DFT results

formula; theory; remark; normal component of the film's electronic dielectric tensor
tetragonal BaTiO3(110) (distorted by relaxation) deposited on monolayer WSe2; r2SCAN+rVV10; this method missed its lab check; 5.59